Simulation summary

Crystal & Space group & Theory & Heat of formation [eV atom⁻¹] \\
\hline
BaGa2Po4 & I422 & r²SCAN+rVV10 & -0.7 \\
CaMgZnN2 & P2/m & r²SCAN & -0.8 \\